First-principles data

At the r2SCAN level, Nb2 Pd1 Ta7 (P$\bar{1}$, #2) shows an E_above_hull of 50 meV atom⁻¹, an atomization energy per atom of 7.31 eV atom⁻¹, a Fermi-level density of states of 0.95 per eV per atom, a bare electronic specific heat coefficient γ of 22.3 mJ/(mol K²), a theoretical density of 14.65 g/cm^3 and a formation energy with SOC of -0.044 eV atom⁻¹. At the r²SCAN+U+rVV10 level, Br8 K3 Mn2 (R$\bar{3}$m, #166) shows an E_above_hull of 106 meV atom⁻¹, a Fermi-level density of states of 0.57 per eV per atom, a bare electronic specific heat coefficient γ of 17.6 mJ/(mol K²) and a theoretical density of 3.32 g/cm^3. At the PBEsol+DMFT level, Co2 Ni1 Pt6 (Fmmm, #69) shows a Sommerfeld parameter γ of 137.52 mJ/(mol K²). At the r2SCAN level, Pd6AgBi (P4/mmm) shows an E_above_hull of 9 meV atom⁻¹, an atomization energy per atom of 3.88 eV atom⁻¹, a Fermi-level density of states of 0.65 per eV per atom, a bare electronic specific heat coefficient γ of 12.24 mJ/(mol K²), a theoretical density of 12.16 g/cm^3 and a formation energy with SOC of -0.124 eV atom⁻¹. According to PBEsol+DMFT, Co3 Ir1 Sc6 Sn2 (I4mm, #107) has a Sommerfeld parameter γ of 22.40 mJ/(mol K²). According to r2SCAN, H2 O8 P2 Zr1 (I4$_1$cd, #110) has a S$_{vib}$ at 50 K of 22 J/(mol K), a S$_{vib}$ at 100 K of 64 J/(mol K), a S$_{vib}$ at 200 K of 144 J/(mol K), a S$_{vib}$ at 298 K of 213 J/(mol K), a S$_{vib}$ at 600 K of 373 J/(mol K) and a S$_{vib}$ at 1000 K of 515 J/(mol K). According to r²SCAN, harmonic, at constant volume, B23 H1 Nb11 V1 (P1, #1) (element: H) has a lattice specific heat at 298 K in the harmonic approximation (r2SCAN) of 569 J/(mol K). According to r2SCAN, SrSn (Cmcm) has an E_above_hull of 14 meV atom⁻¹, an atomization energy per atom of 3.31 eV atom⁻¹, a Fermi-level density of states of 0.38 per eV per atom, a bare electronic specific heat coefficient γ of 1.82 mJ/(mol K²), a theoretical density of 4.91 g/cm^3 and a formation energy with SOC of -0.783 eV atom⁻¹. In the lab, SrSn (CrB type, Cmcm) shows a density of 5.02 g/cm³ (X-ray diffraction). According to r2SCAN, Mo1 Pd8 Pt2 (P$\bar{1}$, #2) has an E_above_hull of 25 meV atom⁻¹, an atomization energy per atom of 4.62 eV atom⁻¹, a Fermi-level density of states of 0.83 per eV per atom, a bare electronic specific heat coefficient γ of 21.4 mJ/(mol K²), a theoretical density of 13.52 g/cm^3 and a formation energy with SOC of -0.089 eV atom⁻¹. At the r2SCAN level, As2 K1 Rh1 Ru1 (I$\bar{4}$m2, #119) shows an E_above_hull of 0.0 meV atom⁻¹, an atomization energy per atom of 4.31 eV atom⁻¹, a Fermi-level density of states of 0.27 per eV per atom, a bare electronic specific heat coefficient γ of 3.20 mJ/(mol K²) and a theoretical density of 6.01 g/cm^3. According to r2SCAN, Ag1 Mo1 Sc2 (P4/mmm, #123) has an E_above_hull of 141 meV atom⁻¹, an atomization energy per atom of 4.14 eV atom⁻¹, a Fermi-level density of states of 0.81 per eV per atom, a bare electronic specific heat coefficient γ of 7.60 mJ/(mol K²) and a theoretical density of 6.39 g/cm^3. According to PBEsol+DMFT, a (0001)-oriented film of Co1 Ir4 (roughly 11 Å in thickness, corresponding to a {111} face of the cubic parent) has a Sommerfeld parameter γ of 23.580 mJ/(mol K²). At the r²SCAN+rVV10 level, amorphous La$_{27.2}$Al$_{5.8}$Zr$_{3.9}$Hf$_{1.9}$O$_{61.2}$ (remark: a learned potential made the glass) shows a S$_{vib}$(300 K) of 2.87 k_B per atom and a ZPVE of 57.0 meV atom⁻¹. According to r2SCAN, Ag2MnInS4 (I-4) has a S$_{vib}$ at 50 K of 54.4 J/(mol K), a S$_{vib}$ at 100 K of 120.8 J/(mol K), a S$_{vib}$ at 200 K of 223.2 J/(mol K), a S$_{vib}$ at 298 K of 295.2 J/(mol K), a S$_{vib}$ at 600 K of 428.8 J/(mol K) and a S$_{vib}$ at 1000 K of 529.6 J/(mol K). According to r2SCAN, Al1 Ge1 O5 Y1 (Pbam, #55) has a S$_{vib}$ at 50 K of 3.2 J/(mol K), a S$_{vib}$ at 100 K of 20.0 J/(mol K), a S$_{vib}$ at 200 K of 68.8 J/(mol K), a S$_{vib}$ at 298 K of 117.6 J/(mol K), a S$_{vib}$ at 600 K of 232.0 J/(mol K) and a S$_{vib}$ at 1000 K of 327.2 J/(mol K). At the r2SCAN level, W2Pd9Cu (P4/mmm) shows an E_above_hull of 94 meV atom⁻¹, an atomization energy per atom of 4.73 eV atom⁻¹, a Fermi-level density of states of 0.62 per eV per atom, a bare electronic specific heat coefficient γ of 17.5 mJ/(mol K²), a theoretical density of 13.1 g/cm^3 and a formation energy with SOC of -0.006 eV atom⁻¹. At the r²SCAN+rVV10 level, Br3 Cd1 In1 (Pnma, #62) shows an isochoric heat capacity C$_V$ at T = 50 K of 78.5 J/(mol K), an isochoric heat capacity C$_V$ at T = 100 K of 108.0 J/(mol K), an isochoric heat capacity C$_V$ at T = 200 K of 120.0 J/(mol K), an isochoric heat capacity C$_V$ at T = 298 K of 122.5 J/(mol K), an isochoric heat capacity C$_V$ at T = 600 K of 124.0 J/(mol K) and an isochoric heat capacity C$_V$ at T = 1000 K of 124.5 J/(mol K). According to PBEsol+DMFT, Ni1 O1 Zr3 (Cmcm, #63) (ε$_{biax}$ = +2.25% in the (010) plane) has a Sommerfeld parameter γ of 9.265 mJ/(mol K²). According to r2SCAN, La2 N1 Ni1 Pt1 (P2$_1$/m, #11) has an E_above_hull of 95 meV atom⁻¹, an atomization energy per atom of 5.64 eV atom⁻¹, a Fermi-level density of states of 0.54 per eV per atom, a bare electronic specific heat coefficient γ of 6.40 mJ/(mol K²), a theoretical density of 8.99 g/cm^3 and a formation energy with SOC of -1.032 eV atom⁻¹. At the r2SCAN level, Au1 Cu1 Zr4 (P4/mmm, #123) shows an E_above_hull of 17 meV atom⁻¹, an atomization energy per atom of 5.30 eV atom⁻¹, a Fermi-level density of states of 0.58 per eV per atom, a bare electronic specific heat coefficient γ of 8.22 mJ/(mol K²), a theoretical density of 8.55 g/cm^3 and a formation energy with SOC of -0.298 eV atom⁻¹. According to r2SCAN, Ge5 Ir2 (C2/c, #15) has an E_above_hull of 80 meV atom⁻¹, an atomization energy per atom of 4.95 eV atom⁻¹, a Fermi-level density of states of 0.31 per eV per atom, a bare electronic specific heat coefficient γ of 5.18 mJ/(mol K²), a theoretical density of 10.5 g/cm^3 and a formation energy with SOC of -0.140 eV atom⁻¹. At the r2SCAN level, Fe1 Mo3 N1 Pt1 (P2$_1$3, #198) shows an E_above_hull of 0.0 meV atom⁻¹, an atomization energy per atom of 5.67 eV atom⁻¹, a Fermi-level density of states of 0.58 per eV per atom, a bare electronic specific heat coefficient γ of 8.16 mJ/(mol K²), a theoretical density of 11.76 g/cm^3 and a formation energy with SOC of -0.330 eV atom⁻¹. At the r2SCAN level, N6 Sc3 Ti1 Zr2 (C2/m, #12) shows an E_above_hull of 28 meV atom⁻¹, an atomization energy per atom of 6.81 eV atom⁻¹, a Fermi-level density of states of 0.28 per eV per atom, a bare electronic specific heat coefficient γ of 7.9 mJ/(mol K²) and a theoretical density of 5.51 g/cm^3. According to PBEsol+DMFT, Mn1 Ti1 V1 W1(110) surface (F$\bar{4}$3m, #216) (film thickness 4.2 Å) has a Sommerfeld parameter γ of 15.316 mJ/(mol K²).